Calculated properties

Ba7Ge(BO3)6 (R-3) by r²SCAN => mean on-site interatomic force constant (IFC) for Ba 109 N/m, mean on-site interatomic force constant (IFC) for Ge 372 N/m, mean on-site interatomic force constant (IFC) for B 591 N/m, mean on-site interatomic force constant (IFC) for O 289 N/m